Computed values

crystal; space group; functional; result
TiRuP; #62; r2SCAN; "EFG tensor eigenvalue V_zz for Ti -2.37 ×10²¹ V/m²; (V_xx − V_yy)/V_zz at the Ti site 0.16; magnitude of the Ti quadrupole coupling constant 14.1 MHz; highest nuclear quadrupole resonance frequency of titanium 3.02 MHz; EFG tensor eigenvalue V_zz for Ru 3.30 ×10²¹ V/m²; (V_xx − V_yy)/V_zz at the Ru site 0.11"
La8GeSe3S4; #166; r2SCAN+rVV10; "EFG tensor eigenvalue V_zz for Ge -0.40 ×10²¹ V/m²; (V_xx − V_yy)/V_zz at the Ge site 0.00; magnitude of the Ge quadrupole coupling constant 1.88 MHz; highest nuclear quadrupole resonance frequency of germanium 0.313 MHz; EFG tensor eigenvalue V_zz for Se -1.90 ×10²¹ V/m²; (V_xx − V_yy)/V_zz at the Se site 0.25"
HfZrCSe; #187; r2SCAN; "EFG tensor eigenvalue V_zz for Hf 6.60 ×10²¹ V/m²; (V_xx − V_yy)/V_zz at the Hf site 0.00; magnitude of the Hf quadrupole coupling constant 538 MHz; highest nuclear quadrupole resonance frequency of hafnium 115 MHz; EFG tensor eigenvalue V_zz for Zr 1.35 ×10²¹ V/m²; (V_xx − V_yy)/V_zz at the Zr site 0.00"
CsSrCrO4; #11; r2SCAN+U; "EFG tensor eigenvalue V_zz for Cs 5.13 ×10²¹ V/m²; (V_xx − V_yy)/V_zz at the Cs site 0.26; magnitude of the Cs quadrupole coupling constant 0.426 MHz; highest nuclear quadrupole resonance frequency of cesium 0.091 MHz; EFG tensor eigenvalue V_zz for Sr 3.88 ×10²¹ V/m²; (V_xx − V_yy)/V_zz at the Sr site 0.54"
La3NiAg; #12; r2SCAN; "EFG tensor eigenvalue V_zz for Ni -7.00 ×10²¹ V/m²; (V_xx − V_yy)/V_zz at the Ni site 0.81; magnitude of the Ni quadrupole coupling constant 27.4 MHz; highest nuclear quadrupole resonance frequency of nickel 15.1 MHz; EFG tensor eigenvalue V_zz for Ag -7.82 ×10²¹ V/m²; (V_xx − V_yy)/V_zz at the Ag site 0.45"
CaRuPdSi2; #119; r2SCAN; "EFG tensor eigenvalue V_zz for Si -2.06 ×10²¹ V/m²; (V_xx − V_yy)/V_zz at the Si site 0.05"
In8GaBi6; #148; r2SCAN+rVV10; "EFG tensor eigenvalue V_zz for Ga 1.00 ×10²¹ V/m²; (V_xx − V_yy)/V_zz at the Ga site 0.00; magnitude of the Ga quadrupole coupling constant 4.12 MHz; highest nuclear quadrupole resonance frequency of gallium 2.06 MHz; EFG tensor eigenvalue V_zz for Bi 8.21 ×10²¹ V/m²; (V_xx − V_yy)/V_zz at the Bi site 0.79"
La6Te3SeS2; #12; r2SCAN+rVV10; "EFG tensor eigenvalue V_zz for Se -0.61 ×10²¹ V/m²; (V_xx − V_yy)/V_zz at the Se site 0.43; EFG tensor eigenvalue V_zz for S 0.10 ×10²¹ V/m²; (V_xx − V_yy)/V_zz at the S site 0.81; magnitude of the S quadrupole coupling constant 0.165 MHz; highest nuclear quadrupole resonance frequency of sulfur 0.091 MHz"
MoSnSb; #70; r2SCAN; "EFG tensor eigenvalue V_zz for Mo 5.35 ×10²¹ V/m²; (V_xx − V_yy)/V_zz at the Mo site 0.88; magnitude of the Mo quadrupole coupling constant 2.85 MHz; highest nuclear quadrupole resonance frequency of molybdenum 0.768 MHz; EFG tensor eigenvalue V_zz for Sn 11.5 ×10²¹ V/m²; (V_xx − V_yy)/V_zz at the Sn site 0.97"
Y2AsSe; I41/amd; r2SCAN; "EFG tensor eigenvalue V_zz for Y -3.96 ×10²¹ V/m²; (V_xx − V_yy)/V_zz at the Y site 0.86; EFG tensor eigenvalue V_zz for As -2.38 ×10²¹ V/m²; (V_xx − V_yy)/V_zz at the As site 0.00; magnitude of the As quadrupole coupling constant 17.9 MHz; highest nuclear quadrupole resonance frequency of arsenic 8.94 MHz"
Ba2ThTcO6; #225; r2SCAN; "EFG tensor eigenvalue V_zz for O 2.16 ×10²¹ V/m²; (V_xx − V_yy)/V_zz at the O site 0.07; magnitude of the O quadrupole coupling constant 1.34 MHz; highest nuclear quadrupole resonance frequency of oxygen 0.400 MHz"
Sc3Pd2Zn9; #71; r2SCAN; "EFG tensor eigenvalue V_zz for Pd 3.49 ×10²¹ V/m²; (V_xx − V_yy)/V_zz at the Pd site 1; magnitude of the Pd quadrupole coupling constant 55.7 MHz; highest nuclear quadrupole resonance frequency of palladium 14.7 MHz"